First-principles data

We ran VASP (RPBE) on Pd/Ru(0001) at 250 °C and 100 Pa (remark: counted from water less hydrogen) and found that its ΔE_O is 1.70 eV. When ruthenium (0001) with an overlayer of platinum (strain −1.5%, temperature 300 °C, pressure 100 Pa) is calculated with our DFT code (PBE) (remark: counted from water less hydrogen), the ΔE_O is 1.93 eV.